Computed values

MnRh$_{2}$Al$_{3}$ [P4/mmm] by PBEsol → magnetic moment per formula unit 1.66 μB
NaLiBe3O4 [I41/a] by r²SCAN → magnetic moment per formula unit 0.00 μB
Mg$_{2}$Co$_{3}$O$_{8}$ [C2/m] by PBEsol → magnetic moment per formula unit 3.00 μB
Ti$_{2}$RuO$_{7}$ [P2$_{1}$/c] by r2SCAN+rVV10 → magnetic moment per formula unit 0.00 μB
NbRhSb [F-43m] by r²SCAN → magnetic moment per formula unit 1.0 μB
tetragonal USi$_{2}$ by HSE06 (remark: in its own antiferromagnetic order) → magnetic moment per formula unit 0.00 μB
TiNbZn [Fmm2] by r²SCAN → magnetic moment per formula unit 0.00 μB
K2CdP2O7 [C2/c] by r²SCAN → magnetic moment per formula unit 0.00 μB